Crystal, Space group, Method, Remark, Result
Ir₂PdTa₃, P4/mmm, HSE06 hybrid DFT, -, cell volume 95.10 Å³; number of atoms in the cell 6
Ba8V7O22, C2/m, r2SCAN+U, -, unit cell volume 1109 Å³; number of formula units Z 2; volume per atom 14.98 Å³
MnNi3Al4, P4/mmm, r2SCAN meta-GGA, -, volume of the unit cell (8 atoms) 97.92 Å³; volume per atom 12.24 Å³
SrPtSbAs, Amm2, DFT (PBEsol), -, conventional cell volume (16 atoms) 383.4 Å³; volume per atom 23.96 Å³
SnAuAgLi, F4̄3m, DFT-LDA, -, conventional cell volume (16 atoms) 272.1 Å³; volume per atom 17.01 Å³
LaYO3, P3m1, PET-OMAD-S+D3(BJ) (machine-learned potential), -, conventional cell volume (Z = 1) 72.67 Å³
metallic lithium, Im3̄m, MS2, "doubtful: the k-mesh, or the interpolation on it, may be too coarse", unit cell volume (2 atoms) 40.37 Å³
TaRe, Fd-3m, DFT (PBE), -, unit cell volume (Z = 8) 261.3 Å³
PbZn(BO3)2, P21/c, r2SCAN+rVV10, -, unit cell volume (Z = 4) 405.6 Å³
PbCsF₂I, Pmmm, DFT (PBE), -, unit-cell volume 323.5 Å³; number of atoms in the cell 10; volume per atom 32.35 Å³
MgLiKTe₂, I4̄m2, PET-MAD-S 1.6+D3(BJ) (machine-learned potential), -, unit cell volume 297.2 Å³; number of atoms in the cell 10; volume per atom 29.72 Å³
Cu₃ScS₃, R3̄, MACE-MPA-0 (machine-learned potential), -, "unit cell volume (hexagonal axes, 42 atoms) 696.8 Å³; volume per atom 16.59 Å³"
PtNiW₂, Cmcm, DFT (PBEsol), -, unit-cell volume (16 atoms) 225.8 Å³
YTlTe₂, R3̄m, r2SCAN+rVV10, -, "cell volume V (hexagonal axes, 12 atoms) 409.3 Å³"
InAlScYN₄, Cm, DFT (PBEsol), -, unit cell volume (Z = 2) 186.0 Å³
disodium oxide, Pn3̄m, r2SCAN meta-GGA, -, unit-cell volume 124.1 Å³; number of atoms in the cell 6